Calculations on a Sn substitutional on Ga adjacent to a F interstitial defect (Sn_Ga–Fᵢ) in wurtzite GaN with HSE06 (remark: F_i can rearrange into a lower defect) yield an E_bind (Sn_Ga (q = +1) + Fᵢ (q = 0) → (Sn_Ga–Fᵢ) (q = +1), > 0 is attractive) of 0.31 eV and an E_bind (Sn_Ga (q = +1) + Fᵢ (q = -1) → (Sn_Ga–Fᵢ) (q = 0), > 0 is attractive) of 0.80 eV.

Calculations on a Sc substitutional on Hf adjacent to a Si substitutional on Hf (ScHf–SiHf) in polar orthorhombic HfO₂ [Pca2₁] with PBE0 (remark: the host may rearrange around Sc_Hf–Si_Hf(+1)) yield an E_bind (Sc_Hf (q = 0) + Si_Hf (q = +1) → (Sc_Hf–Si_Hf) (q = +1), > 0 is attractive) of 0.26 eV.

Calculations on an O substitutional on As adjacent to a missing As atom (OAs–VAs) in zinc-blende AlAs with HSE06 (remark: the host may rearrange around O_As–v_As(+2); O_As–v_As can rearrange into a lower defect) yield an E_bind (Fermi energy at the valence band edge, > 0 is attractive) of -0.36 eV.

Calculations on a Mg substitutional on Ti adjacent to a Mg substitutional on Ti (MgTi–MgTi) in anatase TiO₂ with HSE06 yield an E_bind (Fermi energy at mid-gap, > 0 is attractive) of -0.39 eV and an E_bind (Fermi energy at the conduction band edge, > 0 is attractive) of -0.39 eV.

Calculations on a P antisite on the In site adjacent to a P antisite on the In site (PIn–PIn) in zinc-blende InP [F4̄3m] with r2SCAN yield an E_bind (P_In (q = +1) + P_In (q = +1) → (P_In–P_In) (q = +2), > 0 is attractive) of 0.91 eV and an E_bind (P_In (q = 0) + P_In (q = 0) → (P_In–P_In) (q = 0), > 0 is attractive) of 0.86 eV.

Calculations on Ca on Zr's site next to Ga on Zr's site in monoclinic ZrO2 [P21/c] with HSE06 (remark: a level of Ca_Zr–Ga_Zr may be missing) yield an E_bind (Fermi energy at mid-gap, > 0 is attractive) of -0.06 eV.

With HSE06, we obtain for a Mg substitutional on Hf adjacent to a Ti substitutional on Hf (MgHf–TiHf) in ordered Hf₀.₅Zr₀.₅O₂ [Pc] (an ordered alloy) an E_bind (Mg_Hf (q = -2) + Ti_Hf (q = 0) → (Mg_Hf–Ti_Hf) (q = -2), > 0 is attractive) of 0.20 eV, an E_bind (Mg_Hf (q = -2) + Ti_Hf (q = -1) → (Mg_Hf–Ti_Hf) (q = -3), > 0 is attractive) of -0.22 eV and an E_bind (Mg_Hf (q = -2) + Ti_Hf (q = -2) → (Mg_Hf–Ti_Hf) (q = -4), > 0 is attractive) of -0.51 eV.

Calculations on a F substitutional on O adjacent to a missing N atom (FO–VN) in orthorhombic Si₂N₂O [Cmc2₁] with HSE06 (remark: F_O–v_N can rearrange into a lower defect; v_N can rearrange into a lower defect) yield an E_bind (Fermi energy at the conduction band edge, > 0 is attractive) of -0.41 eV.

Calculations on a Mg substitutional on Si adjacent to a P substitutional on Si (MgSi–PSi) in low quartz (SiO₂) with r2SCAN yield an E_bind (Mg_Si (q = -1) + P_Si (q = +1) → (Mg_Si–P_Si) (q = 0), > 0 is attractive) of 1.89 eV and an E_bind (Mg_Si (q = -2) + P_Si (q = +1) → (Mg_Si–P_Si) (q = -1), > 0 is attractive) of 2.71 eV.

Calculations on a Mg substitutional on Al adjacent to a missing La atom (MgAl–VLa) in rhombohedral LaAlO₃ [R3̄c] with PBE0 yield an E_bind (Mg_Al (q = -1) + v_La (q = -2) → (Mg_Al–v_La) (q = -3), > 0 is attractive) of -0.04 eV and an E_bind (Mg_Al (q = -1) + v_La (q = -3) → (Mg_Al–v_La) (q = -4), > 0 is attractive) of -0.36 eV.

With HSE06, we obtain for P on C's site next to interstitial N in 4H-SiC [P63mc] (remark: N_i can rearrange into a lower defect) an E_bind (Fermi energy at the valence band edge, > 0 is attractive) of -0.76 eV, an E_bind (Fermi energy at mid-gap, > 0 is attractive) of 0.07 eV, an E_bind (Fermi energy at the conduction band edge, > 0 is attractive) of 0.55 eV and an E_bind (neutral pair from neutral constituents, > 0 is attractive) of 1.64 eV.

Calculations on a substitutional S atom adjacent to a H interstitial defect (S_C–Hᵢ) in cubic C [Fd3̄m] with HSE06 yield an E_bind (Fermi energy at the valence band edge, > 0 is attractive) of -0.89 eV, an E_bind (Fermi energy at mid-gap, > 0 is attractive) of 3.11 eV, an E_bind (Fermi energy at the conduction band edge, > 0 is attractive) of 1.44 eV and an E_bind (neutral pair from neutral constituents, > 0 is attractive) of 2.84 eV.

Calculations on As on Si's site next to a vacancy of Si in zinc-blende SiGe [F-43m] (an ordered alloy) with r2SCAN (remark: As_Si–v_Si(-1) can rearrange into a lower defect) yield an E_bind (As_Si (q = +1) + v_Si (q = -2) → (As_Si–v_Si) (q = -1), > 0 is attractive) of 0.75 eV.

With HSE06, we obtain for an Y substitutional on Al adjacent to a native O interstitial (Y_Al–Oᵢ) in sapphire (Al₂O₃) an E_bind (Fermi energy at mid-gap, > 0 is attractive) of 0.64 eV and an E_bind (neutral pair from neutral constituents, > 0 is attractive) of 0.64 eV.

Calculations on a Mg substitutional on Si adjacent to a Mg substitutional on Si (MgSi–MgSi) in β-Si₃N₄ [P6₃/m] with HSE06 (remark: the host may rearrange around Mg_Si–Mg_Si(+1); a lower state of Mg_Si–Mg_Si(+1) may be missing) yield an E_bind (Fermi energy at the valence band edge, > 0 is attractive) of 1.88 eV.

Calculations on a Sn substitutional on Ga adjacent to a native O interstitial (Sn_Ga–Oᵢ) in monoclinic Ga₂O₃ with HSE06 yield an E_bind (Sn_Ga (q = +1) + Oᵢ (q = +1) → (Sn_Ga–Oᵢ) (q = +2), > 0 is attractive) of -0.45 eV and an E_bind (Sn_Ga (q = +1) + Oᵢ (q = -2) → (Sn_Ga–Oᵢ) (q = -1), > 0 is attractive) of 1.23 eV.

Calculations on a F substitutional on O adjacent to a missing La atom (FO–VLa) in A-type La₂O₃ with HSE06 (remark: the host may rearrange around F_O–v_La(+1); F_O–v_La can rearrange into a lower defect; the host may rearrange around v_La(0)) yield an E_bind (Fermi level at the host's own trapped hole's level, > 0 is attractive) of 0.30 eV.

Calculations on an O substitutional on As adjacent to a Zn substitutional on Ga (OAs–ZnGa) in cubic GaAs with HSE06 yield an E_bind (O_As (q = +1) + Zn_Ga (q = -1) → (O_As–Zn_Ga) (q = 0), > 0 is attractive) of 0.78 eV.

Calculations on a missing Ga atom adjacent to a H interstitial defect (v_Ga–Hᵢ) in monoclinic InGaZnO₄ [P2/m] (an ordered alloy) with r2SCAN (remark: the host may rearrange around v_Ga–H_i(+1); the host may rearrange around v_Ga(0); v_Ga can rearrange into a lower defect) yield an E_bind (v_Ga (q = 0) + Hᵢ (q = +1) → (v_Ga–Hᵢ) (q = +1), > 0 is attractive) of 1.63 eV.

Calculations on C on As's site next to C on As's site in cubic BAs [F-43m] with HSE06 yield an E_bind (C_As (q = -1) + C_As (q = -1) + 2 h⁺ → (C_As–C_As) (q = 0), > 0 is attractive) of 0.03 eV and an E_bind (C_As (q = -1) + C_As (q = -1) → (C_As–C_As) (q = -2), > 0 is attractive) of -0.73 eV.

Calculations on Al on Si's site next to N on O's site in HfSiO4 [I41/amd] with PBE0 yield an E_bind (Al_Si (q = -1) + N_O (q = +4) → (Al_Si–N_O) (q = +3), > 0 is attractive) of 4.07 eV, an E_bind (Al_Si (q = -1) + N_O (q = 0) → (Al_Si–N_O) (q = -1), > 0 is attractive) of -0.26 eV and an E_bind (Al_Si (q = -1) + N_O (q = -1) → (Al_Si–N_O) (q = -2), > 0 is attractive) of -1.03 eV.

Calculations on a substitutional Sn atom adjacent to a Li interstitial defect (Sn_Si–Liᵢ) in diamond cubic Si with HSE06 yield an E_bind (Sn_Si (q = 0) + Liᵢ (q = +1) → (Sn_Si–Liᵢ) (q = +1), > 0 is attractive) of 0.06 eV.

With HSE06, we obtain for C on N's site next to a vacancy of B in BN [F-43m] (remark: C_N–v_B(-3) may not be converged; C_N–v_B can rearrange into a lower defect) an E_bind (C_N (q = -1) + v_B (q = -2) → (C_N–v_B) (q = -3), > 0 is attractive) of -0.84 eV.

With HSE06, we obtain for a missing Sc atom adjacent to a H interstitial defect (v_Sc–Hᵢ) in C-type Sc₂O₃ (remark: the host may rearrange around v_Sc–H_i(+2); the host may rearrange around v_Sc(+1)) an E_bind (v_Sc (q = +1) + Hᵢ (q = +1) → (v_Sc–Hᵢ) (q = +2), > 0 is attractive) of 0.87 eV.